DFT results

MS0 gives Nb5Ir4Pd in P4/mmm (-1% uniaxial strain along [001]) a density of states within about 0.2 eV of the Fermi level of 0.776 states/eV per atom.
LDA gives trigonal HfPtSSe3 in P3m1 a density of states within about 0.2 eV of the Fermi level of 0.128 states/eV per atom.
HSEsol+SOC gives tetragonal Cs2AuCdI in P4/nmm (at a pressure of 2 GPa) a density of states within about 0.2 eV of the Fermi level of 0.238 states/eV per atom.
LDA (VWN) gives tetragonal HfAgZn (110) in I4mm (slab thickness = 10.8 Å) a density of states within about 0.2 eV of the Fermi level of 0.710 states/eV per atom.
HSE06 predicts that SrScAu2Ga2 in P-3m1 (on the lattice of SrYAu2Ga2) has a density of states within about 0.2 eV of the Fermi level of 0.347 states/eV per atom.
LDA+SOC gives tetragonal Ti4WRu3 in I4/mmm a density of states within about 0.2 eV of the Fermi level of 0.748 states/eV per atom.
r2SCAN gives trigonal Ta2TiMoP4 in P3m1 a density of states within about 0.2 eV of the Fermi level of 0.316 states/eV per atom.
vdW-DF2 predicts that a film, in (010) orientation, of Pt5Ni (with a thickness of about 12 Å) has a density of states within about 0.2 eV of the Fermi level of 1.615 states/eV per atom, a spin polarisation near the Fermi level of -30.08 % and a largest spin moment on one atom of 0.661 μB.